Calculated properties

Within GGA-PBEsol, SnSi2 in I-4m2 is found to have a conventional cell volume of 293.1 Å³ and a number of formula units Z of 4.
Within r2SCAN+U, CuVF3 in P4mm is found to have a volume of the unit cell (Z = 16) of 1121 Å³.
Within r2SCAN+rVV10, BaPbBr4 in P-1 is found to have a volume of the conventional unit cell (12 atoms) of 415.8 Å³.
Within PET-OMat-S (machine-learned potential), PAsTe3 in P21/m is found to have a unit cell volume (Z = 2) of 292.9 Å³ and a volume per atom of 29.29 Å³.
Within GGA-PBE, R8 Ge in R-3 is found to have a volume of the conventional unit cell (hexagonal axes, 24 atoms) of 519.2 Å³.
Within CHGNet 0.3.0 (machine-learned potential), fcc Li is found to have a unit-cell volume (4 atoms) of 82.50 Å³.
BaBi2Al2O7 in R32 was studied in r²SCAN, where its unit cell volume (hexagonal axes, Z = 3) equals 638.2 Å³.
GeO in P4/nmm was studied in rVV10, where its unit-cell volume equals 60.12 Å³ and its number of formula units Z equals 2.
BaSrZr2O6 in Fm-3m was studied in rSCAN, where its cell volume equals 581.4 Å³, its number of formula units Z equals 4 and its volume per atom equals 14.54 Å³.
TeSe3 in Im-3m was studied in GGA-PBEsol, where its cell volume V (Z = 2) equals 191.6 Å³ and its volume per atom equals 23.95 Å³.
proustite (Ag3AsS3) was studied in GGA-PBEsol, where its volume of the unit cell (hexagonal axes, 42 atoms) equals 859.2 Å³.
Within r²SCAN, Sr4HfN4 in P-1 is found to have a conventional cell volume (18 atoms) of 351.2 Å³.